formula, symmetry, system, theory, remark, result
trigonal KAgTeBr6, P312, -, r²SCAN+rVV10 shifted to the HSE06 gap, -, direct absorption onset at α = 1 μm⁻¹ 2.96 eV; calculated energy difference ΔE (absorption onset minus band gap) 0.07 eV; direct absorption onset at α = 10 μm⁻¹ 3.29 eV; α_direct at λ = 589 nm 0.00 per μm; limiting efficiency of a 0.5-micrometre-thick solar cell based on the direct absorption spectrum 5.1 %
orthorhombic CdAsP, I212121, -, r²SCAN, -, static ε_r 16
monoclinic Mn2Ag2AsS6(110), C2/m, t_film = 5.1 Å, GGA-PBEsol, not the ground state, density of states N(E) averaged over approximately E_F ± 0.2 eV 0.483 states/eV per atom; spin polarisation of the electronic states near the Fermi level 93.93 %; maximum local spin moment 3.251 Bohr magnetons
monoclinic AcBi3S6, P21/m, magnesium substitutional on actinium (Mg_Ac), r²SCAN+rVV10 with HSE06 band edges, -, "zero-phonon line for electron capture in charge state 0 1.75 eV; relaxation energy for electron capture in charge state 0 0.71 eV; mean phonon energy of the q → q − 1 electron-capture transition with q = 0 22 meV; classical activation energy for non-radiative electron capture by a centre of charge 0 0.38 eV; free-to-bound emission peak (radiative electron capture, initial q = 0) 1.04 eV; PL FWHM (300 K, electron capture, initial charge 0) 0.47 eV"
monoclinic K2Cu5(OH)4Cl8·2H2O, Pc, -, HSE, -, calculated smallest valence-to-conduction band separation at the same k-point 2.99 eV
cubic BaLa2O4, Fd-3m, "missing barium atom (v_Ba), defect formation energy minimized over growth conditions", r²SCAN with HSE06 band edges, -, formation energy at the VBM for charge state +2 2.55 eV; formation energy at the VBM for charge state +1 3.10 eV; formation energy at the VBM for charge state 0 4.21 eV; formation energy at the VBM for charge state -1 5.33 eV; formation energy at the VBM for charge state -2 6.69 eV
monoclinic C15H11ClO2, P21, -, r²SCAN+rVV10, -, average volume per atom 10 Å3/atom
monoclinic RbCuAsCl6, C2, -, r²SCAN+U+rVV10, -, main component V_zz of the EFG tensor at Rb -2.52 ×10²¹ V/m²; EFG asymmetry parameter η at the Rb site 0.04; absolute value of eQV_zz/h at the rubidium nucleus 8.13 MHz; highest pure quadrupole resonance frequency of rubidium 4.07 MHz; main component V_zz of the EFG tensor at Cu 17.2 ×10²¹ V/m²; EFG asymmetry parameter η at the Cu site 0.30
monoclinic Ca3CuRhO6, C2/c, -, HSE, -, largest unsigned sphere-projected magnetic moment among copper sites 0.70 Bohr magnetons; largest unsigned sphere-projected magnetic moment among rhodium sites 0.56 Bohr magnetons
monoclinic Sn2Mo2S5Se3, Cm, -, PET-MAD-S 1.6+D3(BJ) (machine-learned potential), -, average volume per atom 22 Å3/atom
tetragonal SrCu6Sn2, P4/mmm, -, r²SCAN, -, mean Bader basin volume V_Bader of Sr 19.4 Å³; mean Bader basin volume V_Bader of Cu 14.1 Å³; mean Bader basin volume V_Bader of Sn 27.1 Å³
rhombohedral NiAlH6, R-3, -, BEEF-vdW, doubtful: it relaxed to a cell whose proportions differ from the given one's by over 8%, density of states N(E) averaged over approximately E_F ± 0.2 eV 0.178 states/eV per atom
Ti4S3SeTe4, P3m1, -, rev-vdW-DF2, -, average volume per atom 23 Å3/atom
YNiRuP2, I-4m2, -, r²SCAN, -, number of electrons in occupied 4d states per Y atom 2.3; occupied Y 4d band center relative to the Fermi level -3.50 eV; number of electrons in occupied 3d states per Ni atom 8.8; occupied Ni 3d band center relative to the Fermi level -2.70 eV; number of electrons in occupied 4d states per Ru atom 7.5; occupied Ru 4d band center relative to the Fermi level -3.19 eV
amorphous Si66Al22La12 oxide, -, -, r²SCAN, a learned potential made the glass, static relative permittivity 7.102
monoclinic Rb2TiSi6O15, Cc, -, r²SCAN, -, largest linear electro-optic coefficient 1.02 pm/V; max. electro-optic FOM (n³r) 4.33 pm/V; max. EO figure of merit n³r/ε_r (ε_r parallel to the field) 0.58 pm/V